Computed values

Calculations on a (001) slab of tetragonal spinel CuCr₂O₄ (top layer Cu, then Cr₂O₄, from the bulk band edges) with HSE06 yield a surface ionization potential of 5.9 eV.
Calculations on the (100) surface of CsSi2BO6 in I41/acd with r2SCAN yield a surface ionization potential of 6.2 eV.
With SCAN+rVV10, we obtain for a (010) slab of monoclinic CsAgS₃ in C2/c, #15 (12.9-Å-thick slab) a surface ionization potential of 5.1 eV.
Calculations on S replacing O in a sheet of GeO (site fraction 1/16) with r2SCAN+rVV10 yield an ionization potential of 5.9 eV.